Calculated properties

| formula | symmetry | functional | cohesive energy [eV atom⁻¹] |
|---|---|---|---|
| Pb2VO2(SeO3)2Cl | P21 | r2SCAN | 4.28 |
| Tl₂Hg₃Se₄ | C2/c | r2SCAN | 2.08 |